Q: What does DFT-PBEsol give for potassium copper telluride (KCuTe) (space group Cmcm)?
A: The formation enthalpy is -0.4 eV/atom.

Task: estimate the DFT-r2SCAN result for strontium plutonium hydride (SrPu$_{2}$H$_{8}$) (space group C2/m).
Answer: magnetization M 0.0 μ_B/atom

Q: What does BEEF-vdW give for the (110) surface plane of nickel molybdenum germanide (Ni$_{2}$MoGe$_{3}$) (space group Pmc2$_{1}$) (9.8 Å film)?
A: The E$_{vac}$ − E$_{F}$ is 4.8 eV.

Q: What does r²SCAN+rVV10 give for barium zinc zirconium telluride (Ba$_{2}$ZnZrTe$_{5}$) (space group Cmc2$_{1}$)?
A: The hole mass along the a-axis is 0.78 m0, the m$_{h}$* (∥ c) is 0.89 m0 and the hole effective mass along b is 0.91 m0.

Q: What does r²SCAN+rVV10 give for CrGeSe$_{3}$Tl (space group P2$_{1}$/m)?
A: The saturation magnetization is 0.24 T.

Task: estimate the r²SCAN+rVV10 result for non-crystalline Al$_{17.5}$P$_{10.7}$B$_{7.5}$O$_{64.3}$ (remark: a learned potential made the glass).
Answer: density d 2.52 g/cm³

Task: estimate the DFT-r2SCAN result for V2B3 on Si(110).
Answer: γ$_{int}$ 1.33 J/m^2

Task: estimate the DFT-r2SCAN result for RhPd3Sn2 (space group Pmc21).
Answer: average Bader volume of Pd 16.9 Å^3, average Bader volume of Rh 17.3 Å^3 and average Bader volume of Sn 15.6 Å^3

Q: What does DFT-r2SCAN give for nickel silicide (NiSi$_{64}$) (space group R$\bar{3}$m)?
A: The stiffness matrix element C$_{11}$ is 197 GPa, the stiffness matrix element C$_{12}$ is 53.7 GPa, the stiffness matrix element C$_{13}$ is 43.1 GPa, the stiffness matrix element C$_{33}$ is 203 GPa, the stiffness matrix element C$_{44}$ is 60.4 GPa and the stiffness matrix element C$_{14}$ is -12.4 GPa.

Q: What does DFT-PBEsol give for the (10$\bar{1}$1) surface plane of Ru$_{2}$Rh intermetallic (space group P$\bar{3}$m1) (9.2 Å film)?
A: The density of states within about 0.2 eV of the Fermi energy is 1.392 states/eV per atom.

Task: estimate the DFT-PBEsol result for ordered Nb$_{2.5}$Ta$_{0.5}$Ir (space group P$\bar{4}$m2) (remark: without LO-TO splitting).
Answer: maximum zone-center phonon frequency (no LO-TO splitting) 297 cm-1

Task: estimate the r²SCAN+rVV10 result for AlGaS$_{2}$Se (space group P3c1).
Answer: interlayer slip barrier per unit area 0.37 meV Å⁻²

Task: estimate the DFT-r2SCAN result for barium aluminum iridium oxide (Ba$_{5}$AlIr$_{2}$O$_{11}$) (space group Pnma).
Answer: formation enthalpy -2.4 eV/atom

Q: What does DFT-r2SCAN give for La$_{3}$NiSn$_{2}$ intermetallic (space group Pnma)?
A: The per-atom electron population of the occupied Sn(5s) states is 1.3, the occupied Sn 5s band centre relative to E$_{F}$ is -7.12 eV, the per-atom electron population of the occupied Sn(5p) states is 3.0 and the occupied Sn 5p band centre relative to E$_{F}$ is -1.72 eV.

Task: estimate the DFT-r2SCAN result for PtBe5 (space group F-43m).
Answer: EFG V$_{zz}$ (Pt) 0.00 ×10²¹ V/m²

Q: What does DFT-r2SCAN give for ZnScNb2N5 (space group P3m1)?
A: The ρ$_{calc}$ is 5.70 g/cm³, the energy relative to competing phases is 88 meV atom⁻¹, the atomisation energy per atom is 5.81 eV/atom and the DOS at E$_{F}$ is 0.14 per eV per atom.